First-principles data

Crystal & Symmetry & Method & Lightness in the CIE L*a*b* color space & CIELAB a* & CIELAB b* (+ yellow, − blue) & CIE 1976 a,b chroma \\
\hline
Co$_{3}$Pt$_{5}$ & P4/mmm, #123 & r²SCAN & 86 & 0.00 & 3 & 3 \\
SrIr$_{2}$In$_{3}$ & Cmcm, #63 & r²SCAN & 72 & 6 & 5 & 7 \\
ZrTaCo & Fddd, #70 & r²SCAN & 80 & 3 & 3 & 4 \\
Ta$_{2}$WGe$_{6}$ & C222, #21 & r²SCAN & 80 & -1 & 1 & 2 \\
Nb$_{3}$CoB$_{7}$ & Cmcm, #63 & r²SCAN & 82 & -1 & 8 & 8 \\
La$_{3}$N$_{2}$S & P$\bar{3}$m1, #164 & r²SCAN & 46 & -8 & -15 & 17 \\
UCdBi2 & P4/mmm & r2SCAN+rVV10 & 78 & 3 & 3 & 4 \\
LaRuRhGa$_{2}$ & I$\bar{4}$m2, #119 & r²SCAN & 80 & -2 & 11 & 11 \\
La$_{2}$SiTe & P6$_{3}$/mmc, #194 & r2SCAN+rVV10 & 61 & 3 & -9 & 10 \\
WMo$_{4}$Cr & P4/mmm, #123 & r²SCAN & 81 & -1 & 0.00 & 1 \\
Sc5Co2Au & I4/mcm & r²SCAN & 80 & 2 & 2 & 2 \\
LaTaNbGe2 & I-4m2 & r²SCAN & 77 & 0.00 & 4 & 4 \\
MnAuZn$_{2}$ & Fm$\bar{3}$m, #225 & r²SCAN & 73 & 15 & 9 & 18 \\
VWRh$_{2}$ & P4/mmm, #123 & r²SCAN & 85 & -2 & 4 & 5 \\
AgTe & C2/m, #12 & r2SCAN+rVV10 & 74 & -5 & 14 & 15 \\
RbCo$_{2}$As$_{2}$ & I4/mmm, #139 & r²SCAN & 68 & 12 & 2 & 12 \\